[ensemble Monte Carlo (on r²SCAN's valleys corrected by HSE06)] Hg2GaTe3I (Cm), bands: hse06, direction: fastest, kelvin: 300, field: 100, length: 50: peak electron drift velocity = 0.91 10⁷ cm/s, field required for 90% of maximum electron velocity = 12 kV/cm, electron drift velocity reduction from E_peak to 2E_peak = 19 %, v_drift (electrons, F = 100 kV/cm) = 0.46 10⁷ cm/s, average energy per electron in an electric field of 100 kV/cm = 0.512 eV, mean electron velocity over the first 50 nm of travel (E = 100 kV/cm) = 2.38 10⁷ cm/s